Simulation summary

When Ni7Pt (space group No. 187) (under biaxial strain of +2.4% in the (0001) plane) is calculated with MEAM (force field), the strain energy is 15.11 meV/atom and the mean biaxial stress (tension positive) is 8.207 GPa.
When La3Ga3Al2SnO14 (space group P321) is calculated with r2SCAN, the second-order elastic constant C11 is 189 GPa, the second-order elastic constant C12 is 104 GPa, the second-order elastic constant C13 is 104 GPa, the second-order elastic constant C33 is 262 GPa, the second-order elastic constant C44 is 53.0 GPa and the second-order elastic constant C14 is -6.6 GPa.
When BiZr2P (space group No. 160) is calculated with r2SCAN, the L* value is 77, the CIE a* is 0.00, the b* is 3 and the metric chroma C*ab is 3.
When UCeO5 (space group No. 15) is calculated with r2SCAN, the energy above hull (E_hull) is 47 meV/atom, the cohesive energy is 6.77 eV/atom, the crystallographic density Dx is 6.77 g/cm³ and the formation energy with SOC is -3.438 eV/atom.
We ran HSE06 on Li13P4N10Br3 (space group No. 225) and found that its calculated electronic band gap is 4.7 eV.
When hydrogen at an interstitial site in δ-SrSiO3 is calculated with r2SCAN with HSE06 band edges, the charge-state transition level (+/-) referenced to the VBM is 4.15 eV and the charge-state transition level (+/-) under the CBM is 2.04 eV.
When GaAuCaSr (space group No. 160) is calculated with SevenNet-l3i5 (machine-learned potential), the lowest zone-center optical phonon frequency (negative if imaginary) is 64.28 cm-1.
When Hf3Mg2Li2N6 (space group No. 12) is calculated with r2SCAN, the bulk modulus B is 158 GPa.
When YPd3Pt2 (space group R-3m) is calculated with r2SCAN, the energy width ΔE of the hyperbolic window is 0.00 eV and the average imaginary part of the interband relative permittivity (800–2500 nm) is 44.
We ran PET-OMat-S (machine-learned potential) on Sr3PtIn3Sn2 (space group P-62m) and found that its G_VRH is 21.26 GPa, its polycrystalline Young's modulus (Hill) is 54.70 GPa, its elastic modulus C11 is 62.95 GPa, its elastic modulus C12 is 29.14 GPa, its elastic modulus C13 is 34.16 GPa and its elastic modulus C33 is 64.45 GPa.
When Al6Ga12V (space group No. 148) is calculated with r2SCAN, the N(EF) is 0.36 per eV per atom.
When C5H5NCl2 (space group P21/m) is calculated with r2SCAN+SOC, the spin-splitting energy ΔE (VB) is 0.00 meV, the α (VB spin splitting) is 0.00 eV Å, the spin splitting of the conduction band is 0.00 meV and the spin-splitting strength α in the conduction band is 0.00 eV Å.